{"compound": "orthorhombic intermetallic Co3Ir", "space_group": "Pnma", "method": "r2SCAN", "saturation magnetisation μ_0M_s [T]": 1.52, "spin polarisation at the Fermi level [%]": -59}
{"compound": "triclinic La4Ti5Te3O24", "space_group": "P1", "method": "r2SCAN", "electron effective mass along an axis tilted 3 degrees from [101] [m_0]": 2.6, "electron effective mass along an axis tilted 17 degrees from [1−1−1] [m_0]": 9.0, "effective mass of electrons (16° from the normal to the a–c plane) [m_0]": 46}
{"compound": "orthorhombic Rb2MgIBr3", "space_group": "Immm", "method": "GW (G0W0@HSE06)", "computed band gap [eV]": 5.99}
{"compound": "orthorhombic barium indium phosphide Ba2In5P5", "space_group": "Pnma", "method": "r2SCAN+rVV10", "electron band mass [m_0]": 0.49}
{"compound": "tetragonal MgCrSi4O10", "space_group": "P4/ncc", "method": "HSE06", "computed band gap [eV]": 4.63}
{"compound": "tetragonal strontium copper tungsten oxide Sr2CuWO6", "space_group": "I4/m", "method": "r2SCAN and HSE06", "static dielectric constant": 22.7}
{"compound": "L-SbOF", "space_group": "Pnma", "system": "fluorine-site sulfur (S_F)", "method": "r2SCAN+rVV10 with HSE06 band edges", "remark": "further charges may be stable", "ZPL position for electron capture by a center of charge 0 [eV]": 2.91, "relaxation energy for electron capture in charge state 0 [eV]": 0.68, "average phonon energy for electron capture in charge state 0 [meV]": 48, "Huang–Rhys factor (lower bound) for electron capture in the 0 charge state": 14.3, "classical ΔEb for nonradiative electron capture at charge 0 [eV]": 1.83, "emission peak energy for radiative electron capture in charge state 0 [eV]": 2.23}
{"compound": "Sc4BiSbTe2", "space_group": "P2/m", "system": "121Sb Mössbauer spectrum", "method": "r2SCAN+rVV10", "isomer shift at Sb nuclei (InSb standard) [mm/s]": 1.60, "Sb quadrupole interaction eQV_zz [mm/s]": -0.25, "principal EFG component Vzz at the Sb site [×10²¹ V/m²]": 0.58, "electric field gradient asymmetry η at the antimony nucleus": 0.10}